{"compound": "HfZrTiN3", "space_group": "P3m1", "method": "DFT (PBEsol)", "cell volume (6 atoms) [Å³]": 65.07}
{"compound": "VK2Cl3F", "space_group": "No. 71", "method": "r2SCAN meta-GGA", "remark": "not the ground state", "cell volume (14 atoms) [Å³]": 327.7}
{"compound": "Cr4W4Ta", "space_group": "No. 139", "method": "DFT (PBEsol)", "cell volume [Å³]": 251.7, "number of formula units Z": 2, "volume per atom [Å³]": 13.98}
{"compound": "Pd2Nb5Ta4", "space_group": "No. 2", "method": "r2SCAN meta-GGA", "cell volume [Å³]": 190.6, "number of atoms in the cell": 11}
{"compound": "ZnBe3SeTe3", "space_group": "No. 160", "method": "r2SCAN meta-GGA", "cell volume (hexagonal axes) [Å³]": 545.7, "number of atoms in the cell": 24}
{"compound": "Al3GaZn2O8", "space_group": "No. 166", "method": "DFT (PBE)", "cell volume (hexagonal axes) [Å³]": 424.0, "number of formula units Z": 3}
{"compound": "Ni2Co5Fe3", "space_group": "No. 8", "method": "MACE-MPA-0 (machine-learned potential)", "cell volume (20 atoms) [Å³]": 225.6}
{"compound": "Al8In8Ag16OSe31", "space_group": "No. 1", "method": "r2SCAN meta-GGA", "cell volume (64 atoms) [Å³]": 1652}